Calculated properties

revPBE+D3 run on rhombohedral AgTaO3 in R3c finished: formation energy from the elements = -1.9 eV per atom
r²SCAN+rVV10 run on SbAsO4 in P21/m, (011) surface, ending in half a plane of O over AsO, half a plane of O and Sb, from the bulk band edges finished: surface EA = 4.9 eV